compound, symmetry, functional, n(0), ε_inf, refractive index at a wavelength of 589 nm, optical anisotropy Δn in the long-wavelength limit, Δn(589 nm), V-number
C14H28CdN2O12S2, P-1, r2SCAN+rVV10 shifted to the HSE06 gap, 1.63, 2.66, 1.66, 0.166, 0.187, 35